{"compound": "In5PAs4", "space_group": "Imm2, No. 44", "method": "GFN1-xTB (tight binding)", "unit cell volume (20 atoms) [Å³]": 555.2}
{"compound": "CdAl2O(BO3)2", "space_group": "R32", "method": "r2SCAN+rVV10", "unit cell volume (hexagonal axes, 36 atoms) [Å³]": 456.1}
{"compound": "BeTl2SiTe4", "space_group": "I-42m", "method": "PBEsol", "unit cell volume (16 atoms) [Å³]": 450.1, "volume per atom [Å³]": 28.13}
{"compound": "Fe2RhAu2", "space_group": "I4/mmm, No. 139", "method": "r2SCAN", "unit cell volume [Å³]": 149.6, "number of formula units Z": 2, "volume per atom [Å³]": 14.96}